| crystal | space group | theory | monolayer electron affinity [eV] | overall nucleus-to-nucleus thickness of the 2D sheet [Å] | interlayer distance in the bulk crystal [Å] | shortest distance between atoms in adjacent layers [Å] |
|---|---|---|---|---|---|---|
| S$_{3}$Sn$_{2}$Te | C2/m, monoclinic | r2SCAN+rVV10 | 5.33 | 3.72 | 6.26 | 3.69 |